First-principles data

LaYCu2O2Se2 in P4mm, tetragonal; r2SCAN; main component Vzz of the EFG tensor at Cu: 0.76 ×10²¹ V/m²; EFG asymmetry parameter η at the Cu site: 0.39; Cu quadrupolar coupling constant CQ (absolute value): 4.07 MHz; highest NQR transition frequency for Cu: 2.08 MHz; main component Vzz of the EFG tensor at O: -1.36 ×10²¹ V/m²; EFG asymmetry parameter η at the O site: 0.03
B6O (hexaboron monoxide) in R-3m, rhombohedral, H_i center, at the chemical potential limit most favorable to the defect; r²SCAN with HSE06 band edges; charge-state +1 formation energy (EF at the VB maximum): 0.94 eV; charge-state 0 formation energy (EF at the VB maximum): 3.63 eV
CuSbSe in Pmn21, orthorhombic; r2SCAN; crystallographic density Dx: 6.84 g/cc; ΔE vs. competing phases: 62 meV per atom; energy of cohesion: 3.09 eV/atom; N(EF): 0.34 per eV per atom
I41/amd YSi2(001) on P63/mmc WSe2(0001); r²SCAN+rVV10; smallest cross-interface atomic separation: 3.15 Å; potential step due to the interface dipole: 0.20 eV
LaOs2Al2B in P4/mmm, tetragonal; r2SCAN; elastic constant C11: 385 GPa; elastic constant C12: 95.6 GPa; elastic constant C13: 58.7 GPa; elastic constant C33: 248 GPa; elastic constant C44: 86.2 GPa; elastic constant C66: 115 GPa
In2S2Se in R-3m, rhombohedral; r²SCAN+D3(BJ); volume per atom: 23.3 Å3/atom
NiRuRhPt in I-4m2, tetragonal, Ru-99 Moessbauer spectrometry; r2SCAN; isomer shift (IS) at the Ru site relative to Ru metal: -0.19 mm/s; Ru quadrupole coupling constant: -0.03 mm/s; main component Vzz of the EFG tensor at Ru: -0.41 ×10²¹ V/m²; EFG asymmetry parameter η at the Ru site: 0.08
SrCu2Si in Pmmn, orthorhombic; r2SCAN; elastic constant C11: 165 GPa; elastic constant C12: 40.5 GPa; elastic constant C13: 33.1 GPa; elastic constant C22: 83.3 GPa; elastic constant C23: 50.9 GPa; elastic constant C33: 105 GPa